compound  space group  theory  result
InNbO3  No. 148  DFT-r2SCAN  ε∞ 5.71; ε_ion 17.3; refraction index 2.39; optical birefringence 0.168; sub-gap reflectivity R 0.168; electronic polarizability 12.9 Å³ per formula unit
MgNiF6  No. 148  DFT-HSE06  ε∞ 2.71; refraction index 1.65; optical birefringence 0.020; sub-gap reflectivity R 0.060; electronic polarizability 7.59 Å³ per formula unit
K3Si(NO3)F6  No. 194  DFT-r2SCAN  ε∞ 2.04; ε_ion 3.76; refraction index 1.43; optical birefringence 0.078; sub-gap reflectivity R 0.031; electronic polarizability 11.9 Å³ per formula unit
Mg4CdS5  No. 156  DFT-r2SCAN  ε∞ 4.05; ε_ion 2.74; refraction index 2.01; optical birefringence 0.011; sub-gap reflectivity R 0.113; electronic polarizability 27.9 Å³ per formula unit
Sr2MgSb2  No. 36  DFT-HSE06  ε∞ 8.24; refraction index 2.87; optical birefringence 0.065; sub-gap reflectivity R 0.234; electronic polarizability 28.5 Å³ per formula unit
Na2SrP4O12  P4/nbm  DFT-r2SCAN  ε∞ 2.46; ε_ion 4.26; refraction index 1.57; optical birefringence 0.044; sub-gap reflectivity R 0.049; electronic polarizability 18.9 Å³ per formula unit
Ag2AuGaF6  No. 12  DFT-r2SCAN  ε∞ 3.73; ε_ion 3.83; refraction index 1.93; optical birefringence 0.340; sub-gap reflectivity R 0.101; electronic polarizability 15.9 Å³ per formula unit
Mg2Te2O7  No. 8  DFT-r2SCAN  ε∞ 3.50; ε_ion 7.29; refraction index 1.87; optical birefringence 0.220; sub-gap reflectivity R 0.092; electronic polarizability 15.7 Å³ per formula unit